crystal	space group	method	remark	magnetic moment [μB per formula unit]
Pt₂VSe₄Te₂	P3̄m1, #164	vdW-DF-cx	another spin order may be lower	1.42
ilmenite iron(II) titanate	R3̄, #148	HSEsol	-	4.0
PbGa₃CdNi₄	P4/nmm, #129	PBEsol	-	0.00
Zn₃AsI₃	Amm2, #38	r2SCAN	-	0.00
MnPtNi4	Cmmm	AM05	-	6.19
RbCr5S8	C2/m	PBEsol+U	other calculations of this phase find no net moment	15.00
Ru₃Sr₂O₈	C2/m, #12	PBEsol+SOC	other calculations of this phase find no net moment	1.17
Al₂PtRh₂IrMn₂	I4̄, #82	HSEsol	another spin order may be lower	9.43
FeBrCl	P222₁, #17	r2SCAN+rVV10	-	0.00
CdBa₂Br₆	P6̄2m, #189	r2SCAN+rVV10	-	0.00
FeSbO₃	Pcca, #54	r2SCAN	-	0.00
Mn₅O₆	C2, #5	r2SCAN+U	the magnetic order is undecided	13.00
Ga₂CuIr₂CoTi₂	P4̄m2, #115	MGGAC	other calculations of this phase find no net moment	1.31
CsZr₂As₃O₁₂	R3̄c, #167	r2SCAN+rVV10	-	0.00
VNbS₄	Pmma, #51	r2SCAN+rVV10	the magnetic order is undecided	1.79
CrRePt6	P4/mmm	PBEsol	another spin order may be lower	4.16
holmium bismuthide (HoBi)	Fm3̄m, #225	PBEsol	other calculations of this phase find no net moment	3.71
Cs2HfTe3	C2/c	r2SCAN+rVV10	-	0.00
Be₂BO₆N	Pma2, #28	r2SCAN	-	0.00
Sc6NpO12	R-3	r2SCAN	the magnetic order is undecided	1.00
Ca₂SbI	R3̄m, #166	r2SCAN+rVV10	-	0.00
potassium metagallate (KGaO₂)	I4̄2d, #122	r2SCAN	-	0.00
GaHoO₃	Pnma, #62	r2SCAN	4f moments left out	0.00
PbTa2O6	Pnma	PBEsol	-	0.00
copper disulfide (CuS₂)	Pnnm, #58	r2SCAN+rVV10	-	0.00
AlZnPd₂	Fm3̄m, #225	r2SCAN	-	0.00
UCaSr₂As₄	P2/m, #10	r2SCAN+rVV10	-	0.00
Ge₂SeI₂	R3̄m, #166	r2SCAN+D4	-	0.00
LaNiSbO6	P312	r2SCAN	-	0.00
Mn₂SnV₃P₆O₂₄	P1, #1	r2SCAN+U	-	0.00
LaVAl2	Cmcm	r2SCAN	-	3.97
Sn₂CoAg₅	R3m, #160	r2SCAN	another spin order may be lower	1.80